r²SCAN gives TaMn2Pt3 in No. 123 a volume scaling exponent of the magnetic moment of 0.49 and a bulk modulus B of 199 GPa.
r²SCAN gives Sr2Ag3AuZn4 in No. 115 a real part of the dielectric function at 633 nm of -17 and an imaginary dielectric function ε2(633 nm) of 13.
HSE06 gives TlLuS2 in No. 194 a computed energy gap of 1.72 eV.
r²SCAN predicts that a Ca6MgAl(101) slab in No. 139 (Ca termination above Mg and, on the other side, Ca termination above Ca and Al) has a γ_avg of 0.64 J m⁻² and a mean tensile surface stress τ (in-plane average) of 0.5 N/m.
r2SCAN+rVV10 shifted to the HSE06 gap predicts that Tl2PbHgCl4 in No. 12 has a computed blueshift of the absorption onset from the bandgap of 0.86 eV, a direct absorption onset at α = 10 μm⁻¹ of 3.48 eV, a coefficient of direct absorption for 589 nm light of 0.00 per μm and an ideal solar cell efficiency for a 0.5 μm thick absorber with direct absorption only of 2.4 %.
r2SCAN+rVV10 with HSE06 band edges predicts that the SnSe (100) (Pnma)/trigonal SiO2 (10-10) heterointerface has a ΔEv (SnSe relative to SiO2) of 4.12 eV and a ΔEc (SnSe relative to SiO2) of -2.77 eV.
HSE06+SOC predicts that holes in ZnGa4As4S in No. 160 has a Seebeck coefficient at 300 K and a carrier concentration of 1e+18 cm⁻³ of 370 uV/K, a Seebeck coefficient at 300 K and a carrier concentration of 1e+19 cm⁻³ of 181 uV/K and a Seebeck coefficient at 300 K and a carrier concentration of 1e+20 cm⁻³ of 62 uV/K.
SevenNet-0 (machine-learned potential) predicts that ZrMn2B2 in No. 139 has a B0 of 274 GPa.
r²SCAN gives ScNiAl2 in Cmcm a G-modulus of 73 GPa and an elastic modulus (E) of 180 GPa.
r²SCAN predicts that Ag3(SO4)F in No. 215 has a ν of the strongest IR band of 1053 cm-1, an absolute infrared intensity of the most intense band of 3360 km/mol, an IR intensity summed over all modes of 4411 km/mol and a highest infrared-active longitudinal optical mode frequency of 1117 cm-1.
HSE06 predicts that BiMnSe2Br in No. 62 has an electronic dielectric constant of 8.57, a refractive index of 2.93, a birefringence of 0.409, a R (below Eg) of 0.241 and an electronic part of the polarisability (αel) of 21.8 Å³ per formula unit.
r2SCAN+rVV10 predicts that Ba2CuAuSb2 in P-6m2 has a closest Au–Sb contact distance of 2.71 Å, a closest Cu–Sb contact distance of 2.71 Å and a closest Ba–Cu contact distance of 3.58 Å.
HSE06+SOC gives SnTaO3 in No. 5 a Seebeck coefficient at zero doping and 300 K with 1/τ(E) ∝ DOS(E) of -36 uV/K, a Seebeck coefficient at zero doping and 600 K with 1/τ(E) ∝ DOS(E) of -91 uV/K and a Seebeck coefficient at zero doping and 900 K with 1/τ(E) ∝ DOS(E) of -108 uV/K.
r2SCAN+U predicts that YVF7 in No. 14 has an average Y vibrational frequency ωav of 194 cm-1, an average V vibrational frequency ωav of 378 cm-1 and an average F vibrational frequency ωav of 298 cm-1.
SOGGA11 predicts that O-site C in Sc3ZnO in No. 176 (site fraction 1/6) (remark: doubtful: it includes the strain energy of another functional's geometry) has a substitution energy of 3.18 eV.
r²SCAN predicts that Ba2PdPt2 in No. 71 has an average atomic basin volume of barium from Bader analysis of 25.3 Å^3, an average atomic basin volume of palladium from Bader analysis of 24.1 Å^3 and an average atomic basin volume of platinum from Bader analysis of 25.7 Å^3.